Calculated properties

monoclinic PaMnTeS₂ (P2₁/m, monoclinic)
functional: r2SCAN
magnetic moment per formula unit: 0.00 μB

rhombohedral GaCd₄SbTe₄ (R3m, rhombohedral)
functional: r2SCAN+D3
magnetic moment per formula unit: 0.00 μB

tetragonal Pt₂SeBr₂ (I-4m2, tetragonal)
functional: r2SCAN
magnetic moment per formula unit: 0.00 μB

trigonal ReInS₃ (P-31m, trigonal)
functional: r2SCAN+rVV10
magnetic moment per formula unit: 1.15 μB

Y7GeSi8O27N (P1)
functional: PBE0
magnetic moment per formula unit: 0.00 μB

orthorhombic LiAlC₂N₄ (Pnnm, orthorhombic)
functional: r2SCAN+D4
magnetic moment per formula unit: 0.00 μB

rhombohedral Ni₂Mg₂LiSb₂ (R3m, rhombohedral)
functional: PBEsol
magnetic moment per formula unit: 0.00 μB

LaNiIrO6 (P312)
functional: r2SCAN+U
magnetic moment per formula unit: 0.00 μB

orthorhombic PdFe₃ (Cmmm, orthorhombic)
functional: SCAN
remark: another spin order may be lower
magnetic moment per formula unit: 8.66 μB

Co4Pd3 (I4/mmm)
functional: revTPSS
magnetic moment per formula unit: 8.08 μB

orthorhombic IrOs₂Nb (Cmcm, orthorhombic)
functional: r2SCAN
magnetic moment per formula unit: 0.00 μB

MnPaF7 (Imma)
functional: r2SCAN+U
magnetic moment per formula unit: 0.00 μB

PrPt8P2 (C2/m)
functional: r2SCAN
remark: 4f moments left out
magnetic moment per formula unit: 0.00 μB

tetragonal MoTiH₄ (P4/mmm, tetragonal)
functional: PBEsol
magnetic moment per formula unit: 0.00 μB

tetragonal Ir₄Rh₃V (P4/mmm, tetragonal)
functional: r2SCAN
magnetic moment per formula unit: 0.00 μB

tetragonal FeRbCs₂F₆ (I4/m, tetragonal)
functional: HSE06
remark: another spin order may be lower
magnetic moment per formula unit: 5.0 μB

tetragonal In₂HoO₄Cl (P4/mmm, tetragonal)
functional: HSE06
remark: another spin order may be lower
magnetic moment per formula unit: 4.0 μB

rhombohedral Ge₂Se₃ (R-3m, rhombohedral)
functional: vdW-DF3-opt2
magnetic moment per formula unit: 0.00 μB

tetragonal MnKTlF₄ (I4mm, tetragonal)
functional: r2SCAN
remark: another spin order may be lower
magnetic moment per formula unit: 5.00 μB

orthorhombic AuNi₄Co₂Fe (Pmm2, orthorhombic)
functional: r2SCAN
remark: another spin order may be lower
magnetic moment per formula unit: 9.21 μB

tetragonal In₅CuCo₄ (P4/mmm, tetragonal)
functional: PBEsol
remark: another spin order may be lower
magnetic moment per formula unit: 1.48 μB

monoclinic AlMnLi₂H₆ (P2₁/c, monoclinic)
functional: r2SCAN
magnetic moment per formula unit: 0.00 μB

Tl4ZrTi2O8 (C2/m)
functional: r2SCANh
magnetic moment per formula unit: 0.00 μB

monoclinic InSb₂Se₄Br (C2/m, monoclinic)
functional: HSE06+D3
magnetic moment per formula unit: 0.00 μB

cubic NiCo₅O₈ (F-43m, cubic)
functional: PBEsol
remark: doubtful: the cell isn't fully relaxed; another spin order may be lower
magnetic moment per formula unit: 5.00 μB

MgSc4Al6O16 (Cm)
functional: r2SCAN
magnetic moment per formula unit: 0.00 μB

post-perovskite IrCaO₃
functional: vdW-DF2
remark: in its own antiferromagnetic order
magnetic moment per formula unit: 0.00 μB

orthorhombic Co₁₀SiGe (Imm2, orthorhombic)
functional: r2SCAN
remark: another spin order may be lower
magnetic moment per formula unit: 16.83 μB

monoclinic Mn₂Ge₃O₈ (C2/m, monoclinic)
functional: r2SCAN+U
magnetic moment per formula unit: 0.00 μB

tetragonal WSi (P4/nmm, tetragonal)
functional: r2SCAN
magnetic moment per formula unit: 0.00 μB

monoclinic IrGa₃SeS₂ (Cm, monoclinic)
functional: r2SCAN+rVV10
magnetic moment per formula unit: 0.00 μB

tetragonal MnCd₄SeS₄ (I-4, tetragonal)
functional: r2SCAN+rVV10
remark: the magnetic order is undecided
magnetic moment per formula unit: 5.0 μB